Calculated properties

Q: What does r2SCAN+rVV10 give for CdIn2Te2Se2 [P1]?
A: The average net Bader charge per Cd atom is 0.68 e, the average net Bader charge per In atom is 0.97 e, the average net Bader charge per Te atom is -0.53 e and the average net Bader charge per Se atom is -0.77 e.

Q: What does r²SCAN give for Ba3Pt4Zn2In2 [P-3m1]?
A: The number of electrons in occupied 5p states per Ba atom is 6.0, the barycentre of the filled part of the Ba 5p band referenced to the Fermi energy is -13.65 eV, the number of electrons in occupied 5d states per Pt atom is 9.4, the barycentre of the filled part of the Pt 5d band referenced to the Fermi energy is -2.92 eV, the number of electrons in occupied 3d states per Zn atom is 10 and the barycentre of the filled part of the Zn 3d band referenced to the Fermi energy is -7.39 eV.

Q: What does r2SCAN + SOC give for Cu2CdSnTe3Se [Cm] (remark: The undoped crystal's own electrons and holes change the coefficient by 10 μV/K or more up to 10¹⁹ per cm³ at 300 K, up to 10²⁰ at 600 K and up to 10²⁰ at 900 K, and the second set's often at heavier doping and lower temperature too. Those values, of which some even have their sign reversed, hang on the gap, and on giving electrons and holes the same relaxation time. r2SCAN usually makes a gap too narrow. HSE06 gives these bands a gap of 0.51 eV)?
A: The σ/τ (no doping, third principal direction, T = 300 K) is 0.45 ×10¹⁸ per Ω m s, the σ/τ (no doping, third principal direction, T = 600 K) is 1.7 ×10¹⁸ per Ω m s and the σ/τ (no doping, third principal direction, T = 900 K) is 3.7 ×10¹⁸ per Ω m s.

Q: What does r²SCAN give for CdSc2O4 [Pnma]?
A: The enthalpy of formation is -3.06 eV atom⁻¹.

Q: What does r²SCAN give for LiCa2Al3 [R-3m]?
A: The magnetic moment is 0.00 μB/atom.

Q: What does r²SCAN give for Pd3BiTe [P2/m]?
A: The real permittivity ε′ at 633 nm is -3.8 and the ε″(633 nm) is 16.

Q: What does GGA-PBEsol give for Sc2Zn2O5 [P-3m1]?
A: The elastic stiffness c44 is -0.47 GPa.

Q: What does r2SCAN with HSE06 band edges give for a substitutional Co impurity at the In site (Co_{In}) in wolframite-type InVO4 [P2/c] (remark: further charges may be stable)?
A: The unpaired-electron count n_unp at a net charge of +3 is 3, the unpaired-electron count n_unp at a net charge of +1 is 5, the unpaired-electron count n_unp at a net charge of 0 is 4 and the unpaired-electron count n_unp at a net charge of -1 is 3.